Q: What does r2SCAN meta-GGA give for Ir₅Pd (space group Cmmm)?
A: The E above hull is 91 meV/atom, the E_coh per atom is 6.53 eV/atom, the density of states at the Fermi level is 1.09 per eV per atom, the unrenormalised electronic heat capacity coefficient is 15.48 mJ/(mol K²), the ρ is 20.65 g/cm^3 and the SOC-corrected formation energy is 0.081 eV/atom.

Task: estimate the r2SCAN meta-GGA result for NaCdGe (space group Imm2).
Answer: E above hull 17 meV/atom, E_coh per atom 2.15 eV/atom, density of states at the Fermi level 0.26 per eV per atom, unrenormalised electronic heat capacity coefficient 1.86 mJ/(mol K²) and ρ 5.14 g/cm^3

Task: estimate the r2SCAN meta-GGA result for CeAgSi₂ (space group Cmcm).
Answer: E above hull 0.0 meV/atom, E_coh per atom 4.59 eV/atom, density of states at the Fermi level 0.39 per eV per atom, unrenormalised electronic heat capacity coefficient 3.72 mJ/(mol K²) and ρ 6.40 g/cm^3

Task: estimate the r2SCAN meta-GGA result for CaYMgAl (space group P4mm).
Answer: E above hull 74 meV/atom, E_coh per atom 3.09 eV/atom, density of states at the Fermi level 0.66 per eV per atom, unrenormalised electronic heat capacity coefficient 6.24 mJ/(mol K²) and ρ 2.80 g/cm^3